DFT results

antiperovskite Ca3BiN [No. 221] / r2SCAN+rVV10 / cell volume 115.1 Å³ / number of formula units Z 1
As2O3 [No. 4] / r2SCAN+rVV10 / cell volume (Z = 4) 319.0 Å³
Mg2LaPt [No. 63] / SevenNet-l3i5 (machine-learned potential) / cell volume (16 atoms) 379.0 Å³
PbCdSnTe3 [No. 156] / r2SCAN+SOC / cell volume (Z = 1) 190.4 Å³
AgIn2LaBi2 [P-3m1] / PBEsol / cell volume (Z = 1) 160.5 Å³ / volume per atom 26.74 Å³
Sn9Si [R3m] / r²SCAN / cell volume (hexagonal axes, 30 atoms) 1011 Å³
TaIrCo2 [No. 123] / SevenNet-0 (machine-learned potential) / cell volume (4 atoms) 52.54 Å³ / volume per atom 13.13 Å³
TiGeO4 [No. 65] / r²SCAN / cell volume 119.2 Å³ / number of atoms in the cell 12